GaAs(100) [F4̄3m]/ZnSnAs₂(100) [I4̄2d] junction, fit 3
functional: r2SCAN+rVV10
remark: not checked against measurements
valence offset (film less substrate): -0.23 eV
conduction offset (film less substrate): 0.42 eV

monoclinic YBiO₄ (space group P2/c, No. 13), Y antisite on the Bi site (Y_Bi), in equilibrium with the phases into which the crystal would decompose
functional: r2SCAN with HSE06 band edges
remark: further charges may be stable
formation energy with Fermi level at valence band top (charge 0): 2.21 eV
formation energy with Fermi level at valence band top (charge -1): 3.56 eV
formation energy with Fermi level at valence band top (charge -2): 4.68 eV